Calculated properties

Q: What does r²SCAN give for AuCu3-type YSn3 (Pm-3m)?
A: The relative width of the superconducting gap distribution on the Fermi surface (r2SCAN functional) is 14 %, the r2SCAN superconducting coherence length in the clean limit is 70 nm, the clean-limit London penetration depth is 39 nm, the r2SCAN product λ⟨ω²⟩ of EPC constant and mean square phonon frequency is 107 meV² and the ω_log (r2SCAN) is 7.2 meV.